Computed values

* P-62m Pd2Ge(11-21) on R3m GeTe(11-20): r2SCAN+rVV10 (remark: this method failed a lab check: work of separation) work of separation 1.10 J/m²
* film of trigonal La2O3 (0001) on cubic AlP (111)A: r2SCAN+rVV10 work of separation 1.88 J/m², shortest distance across 1.84 Å, interface dipole -1.57 eV
* film of hexagonal NiSb (10-10) on cubic ScAuSn (110): r2SCAN+rVV10 (remark: this method failed a lab check: work of separation) work of separation 1.55 J/m²
* film of D8m W5Si3 (110) on bct In (110): r2SCAN+rVV10 work of separation 2.30 J/m², shortest distance across 2.86 Å, contact potential 0.54 eV